Calculated properties

HfFe₂Sb (Fm3̄m) was studied in DFT-r2SCAN, where its mean Bader effective charge Q_B of Fe equals -0.41 e, its mean Bader effective charge Q_B of Hf equals 1.31 e and its mean Bader effective charge Q_B of Sb equals -0.48 e.
RbK₃Se₂O₆ (P3̄) was studied in DFT-r2SCAN, where its mean Bader effective charge Q_B of Rb equals 0.86 e, its mean Bader effective charge Q_B of K equals 0.87 e, its mean Bader effective charge Q_B of Se equals 1.93 e and its mean Bader effective charge Q_B of O equals -1.22 e.
Within DFT-r2SCAN, InCo₂Zr₂ (P4/mbm) is found to have a mean Bader effective charge Q_B of Zr of 1.41 e, a mean Bader effective charge Q_B of Co of -1.12 e and a mean Bader effective charge Q_B of In of -0.57 e.
Pt₉ScSb₂ (P4/mmm) was studied in DFT-r2SCAN, where its mean Bader effective charge Q_B of Sc equals 1.74 e, its mean Bader effective charge Q_B of Pt equals -0.42 e and its mean Bader effective charge Q_B of Sb equals 1.04 e.
Within DFT-r2SCAN, GaPt₄Si (P4/mmm) is found to have a mean Bader effective charge Q_B of Pt of -0.64 e, a mean Bader effective charge Q_B of Ga of 0.93 e and a mean Bader effective charge Q_B of Si of 1.63 e.
NiSc₆Si₂ (P6̄2m) was studied in DFT-r2SCAN, where its mean Bader effective charge Q_B of Sc equals 1.32 e, its mean Bader effective charge Q_B of Ni equals -3.03 e and its mean Bader effective charge Q_B of Si equals -2.43 e.
Within r2SCAN+rVV10, TaBa₂O₄ (I4/mmm) is found to have a mean Bader effective charge Q_B of Ba of 1.32 e, a mean Bader effective charge Q_B of Ta of 2.89 e and a mean Bader effective charge Q_B of O of -1.38 e.
Within DFT-r2SCAN, NaLi2PdCl6 (P1) is found to have a mean Bader effective charge Q_B of Na of 0.88 e, a mean Bader effective charge Q_B of Li of 0.92 e, a mean Bader effective charge Q_B of Pd of 0.98 e and a mean Bader effective charge Q_B of Cl of -0.62 e.